crystal, symmetry, theory, remark, result
trigonal K3BiAs6Se12, P-3, HSE06, -, conventional cell volume (22 atoms) 680.1 Å³
orthorhombic Sr2ScSn2, Cmmm, PBE, -, conventional cell volume 659.6 Å³; number of atoms in the cell 20
hexagonal InGaTe2, P-6m2, PBE+D3, -, conventional cell volume 273.0 Å³; number of formula units Z 2
tetragonal Sc4IrCu3, P4/mmm, MACE-MPA-0 (machine-learned potential), -, conventional cell volume (8 atoms) 137.3 Å³
Ba2NiSbO6, Fm-3m, BLYP, -, conventional cell volume 562.1 Å³; number of atoms in the cell 40
trigonal TlGeSe3, P3_1, r2SCAN, -, conventional cell volume 903.0 Å³; number of atoms in the cell 30; volume per atom 30.10 Å³
tetragonal Ag2MgGeS4, I-4, PBEsol, -, conventional cell volume 349.1 Å³; number of atoms in the cell 16
hexagonal Zr4InAlC2, P-6m2, PET-OMat-S (machine-learned potential), -, conventional cell volume 143.6 Å³; number of atoms in the cell 8; volume per atom 17.95 Å³
K2O, Fd-3m, HSE06, -, conventional cell volume (Z = 16) 1507 Å³
tetragonal K3NaSn3Se8, P4/nbm, HSE06, -, conventional cell volume 955.2 Å³; number of formula units Z 2; volume per atom 31.84 Å³
monoclinic FeZn6Ga6, C2/m, MACE-MPA-0 (machine-learned potential), doubtful: it relaxed to a cell whose proportions differ from the given one's by over 8%, conventional cell volume (Z = 2) 413.6 Å³
Pd6PbSn, P4/mmm, r2SCAN, -, conventional cell volume (Z = 1) 131.6 Å³
NaRhS2, P-3m1, HSE12s, -, conventional cell volume 70.40 Å³; number of formula units Z 1; volume per atom 17.60 Å³
tetragonal LiSr2PO, P4/mmm, SG4, -, conventional cell volume 99.85 Å³; number of formula units Z 1
monoclinic Hf2S3Se, Pm, vdW-DF3-opt1, -, conventional cell volume 135.5 Å³; number of formula units Z 1
calcite-type MgCO3, -, r2SCAN+U, -, "conventional cell volume (hexagonal axes, Z = 6) 278.4 Å³; volume per atom 9.280 Å³"